DFT results

When MgSnP2 (space group I-42d) is calculated with r²SCAN, the unit cell volume (16 atoms) is 399.0 Å³ and the volume per atom is 24.94 Å³.

We ran r²SCAN on Cu2 La3 Ni7 (space group R-3m) and found that its unit cell volume (hexagonal axes) is 551.5 Å³, its number of atoms in the cell is 36 and its volume per atom is 15.32 Å³.

We ran vdW-DF3-opt2 on Ag1 Cd2 Ga1 Se4 (space group I-42m) and found that its conventional cell volume is 425.7 Å³ and its number of atoms in the cell is 16.

When Cu1 Ir3 Rh4 (space group C2/m) is calculated with r²SCAN, the cell volume is 218.6 Å³ and the number of atoms in the cell is 16.

When barium hexafluoroplumbate (space group R-3) is calculated with GGA-PBEsol, the unit cell volume (hexagonal axes) is 360.7 Å³ and the number of atoms in the cell is 24.

We ran PET-OMAD-S (machine-learned potential) on Pd2 Zn1 Zr1 (space group P63/mmc) and found that its volume of the unit cell is 132.8 Å³ and its number of atoms in the cell is 8.

When ZrSiO4 (space group I41/amd) is calculated with rigid-ion Morse (force field), the conventional cell volume is 262.0 Å³ and the number of formula units Z is 4.

We ran PET-OMat-S+D3(BJ) (machine-learned potential) on ordered Mg0.25Zn0.75O (space group P3m1) and found that its unit-cell volume is 96.61 Å³, its number of atoms in the cell is 8 and its volume per atom is 12.08 Å³.

We ran GGA-PBEsol on TiFeIr6 (space group P-6m2) (remark: not the ground state) and found that its volume of the unit cell (8 atoms) is 109.7 Å³.

We ran HSE on PKU-5 (Al4B6O15) and found that its cell volume (hexagonal axes) is 737.2 Å³, its number of formula units Z is 3 and its volume per atom is 9.830 Å³.

When Al2 Lu1 O6 Y1 (space group P21/m) is calculated with r²SCAN, the volume of the conventional unit cell is 201.2 Å³ and the number of formula units Z is 2.

We ran r2SCAN+U+rVV10 on Cu1 O24 Sr8 W3 Y4 (space group P-1) and found that its unit-cell volume is 550.4 Å³, its number of atoms in the cell is 40 and its volume per atom is 13.76 Å³.

We ran GGA-PBEsol on O6 S1 W1 (space group P4/mmm) and found that its unit-cell volume (8 atoms) is 96.06 Å³ and its volume per atom is 12.01 Å³.

We ran rVV10 on tin(IV) sulfide (space group R-3m) and found that its volume of the conventional unit cell (hexagonal axes, 9 atoms) is 215.9 Å³.

We ran r²SCAN on Rh (space group Fm-3m) and found that its unit cell volume is 55.80 Å³ and its number of atoms in the cell is 4.

When GaRhMo3O8 (space group Cc) is calculated with r2SCAN+U, the volume of the unit cell is 602.7 Å³ and the number of formula units Z is 4.

When hexagonal tungsten disilicide is calculated with MACE-MPA-0 (machine-learned potential), the volume of the conventional unit cell is 120.6 Å³ and the number of formula units Z is 3.

We ran PET-OMat-S (machine-learned potential) on Ag3 In2 Sn2 (space group C2/m) (remark: doubtful) and found that its unit-cell volume (14 atoms) is 323.2 Å³.

We ran GGA-PBEsol on Be1 Cd1 P4 Si1 Sn1 (space group I-4) and found that its unit cell volume is 325.6 Å³, its number of atoms in the cell is 16 and its volume per atom is 20.35 Å³.

We ran PET-OMat-S (machine-learned potential) on BaNiSn (space group P213) and found that its conventional cell volume (12 atoms) is 343.4 Å³ and its volume per atom is 28.61 Å³.

When Al5 Ge1 Ru6 (space group Cmmm) is calculated with PET-MAD-S 1.6 (machine-learned potential), the unit cell volume (Z = 2) is 318.0 Å³.

We ran r2SCAN+D4 on Cu2 S3 Si1 (space group Imm2) and found that its unit cell volume (Z = 2) is 206.6 Å³ and its volume per atom is 17.22 Å³.

We ran r²SCAN on VRh2 (space group Cmcm) and found that its unit-cell volume is 162.8 Å³, its number of formula units Z is 4 and its volume per atom is 13.57 Å³.

When Ag3 Au4 Pd1 (space group I4/mmm) is calculated with r2SCAN+D3(BJ)+SOC, the volume of the unit cell is 265.3 Å³ and the number of formula units Z is 2.